Simulation summary

tetragonal Ba2BiInO6 (I4/mmm); r2SCAN; magnetic moment: 0.00 μB per atom
LiInBr2 (I4/mcm); r²SCAN+rVV10; magnetic moment: 0.00 μB per atom
triclinic Ca3Sm2Tc3O12 (P-1); HSE06 (remark: 4f moments left out); magnetic moment: 0.15 μB per atom
Hf2Al4C5 (R-3m); PBE; magnetic moment: 0.00 μB per atom
tetragonal barium squarate (BaC4O4) (I-4m2); r2SCAN; magnetic moment: 0.00 μB per atom
cubic potassium hexahydridoplatinate(IV) (K2PtH6) (Fm-3m); r2SCAN; magnetic moment: 0.00 μB per atom
monoclinic silyl rubidium (RbSiH3) (P2_1/m); r²SCAN+rVV10; magnetic moment: 0.00 μB per atom
tetragonal ZrSiPo (P4/nmm); rev-vdW-DF2; magnetic moment: 0.00 μB per atom
monoclinic RhPtBi3Te (P2_1); r2SCAN; magnetic moment: 0.00 μB per atom
LiLuTe6 (Pm-3m); r²SCAN+rVV10; magnetic moment: 0.00 μB per atom
Re3B (C2/m); r2SCAN; magnetic moment: 0.00 μB per atom
LiNbAl2 (I4/mmm); r2SCAN; magnetic moment: 0.39 μB per atom
orthorhombic gallium orthophosphate (GaPO4) (Pnma); r2SCAN; magnetic moment: 0.00 μB per atom
rhombohedral CsYS2 (R-3m); r2SCAN; magnetic moment: 0.00 μB per atom
tetragonal CsLi2TlCl4 (I422); r2SCAN; magnetic moment: 0.00 μB per atom
rhombohedral CsAu2Zn (R-3m); r²SCAN+rVV10; magnetic moment: 0.00 μB per atom
cubic GdMgAl4 (F-43m); r2SCAN; magnetic moment: 1.35 μB per atom
Mg2Ti3CoBi3 (P63/mcm); r²SCAN+rVV10; magnetic moment: 0.11 μB per atom
Al5Si5C4N6 (P3m1); r2SCAN; magnetic moment: 0.00 μB per atom
ZrTaC2 (R-3m); r2SCAN; magnetic moment: 0.00 μB per atom
tetragonal sodium hexafluoroarsenate(V) (NaAsF6) (I4/m); r2SCAN; magnetic moment: 0.00 μB per atom
monoclinic Pb3TiO6 (Pm); r2SCAN; magnetic moment: 0.00 μB per atom
NaSrAs (P63/mmc); HSEsol; magnetic moment: 0.00 μB per atom
tetragonal Cs3MgCl5 (I4/mcm); PBE; magnetic moment: 0.00 μB per atom
rhombohedral LiAl(CN2)2 (R-3m); r2SCAN; magnetic moment: 0.00 μB per atom
monoclinic ordered Cs0.5K0.5Sn (C2/c); r²SCAN+rVV10; magnetic moment: 0.00 μB per atom
trigonal Li3LuSb2 (P-3m1); r2SCAN; magnetic moment: 0.00 μB per atom
trigonal LiGaI3 (P-31m); r²SCAN+rVV10; magnetic moment: 0.00 μB per atom
orthorhombic Cs3AuCN2 (Pmmm); r²SCAN+rVV10; magnetic moment: 0.00 μB per atom
K4ZnBeO4 (I222); r2SCAN; magnetic moment: 0.00 μB per atom
MgFeClBr3, two-dimensional crystal, +4% uniaxial strain in its plane, at right angles to a shortest lattice vector; r2SCAN; magnetic moment: 0.67 μB per atom
cubic RbK2As (Fm-3m); r²SCAN+rVV10; magnetic moment: 0.00 μB per atom